{"formula": "Na5KH4F2", "sg": "Cmmm, no. 65", "xc": "MS0", "cell volume [Å³]": 351.1, "number of formula units Z": 2}
{"formula": "MnSr2O3Cl", "sg": "P4/nmm, no. 129", "xc": "r²SCAN+U", "unit-cell volume (14 atoms) [Å³]": 220.6, "volume per atom [Å³]": 15.76}